First-principles data

r²SCAN run on rhombohedral Sc₄SeS₂ (R3̄m, No. 166) finished: width of hyperbolic range = 0.00 eV, mean interband ε2 from 800 to 2500 nm = 42
r²SCAN run on orthorhombic TaFeGa (Imma, No. 74) finished: shear modulus = 120 GPa, Young's modulus = 297 GPa, Poisson ratio = 0.24, density = 12 g/cm³, hydrostatic bulk modulus = 189 GPa, universal anisotropy index = 0.06
r²SCAN run on rhombohedral Y₈GeP₃Te₄ (R3̄m, No. 166), Br incorporated on the Te sublattice (Br(Te)) (site 1 of 2), 1 in 8 finished: lattice constant a = 8.285 Å, lattice constant c = 21.18 Å, mean distance from the doped site to its 6 nearest neighbours = 3.157 Å, change in volume per atom = -0.530 %
r²SCAN run on SrBi1.5Sb0.5O6 (P-31m), random alloy finished: volume = 15.7 Å³ per atom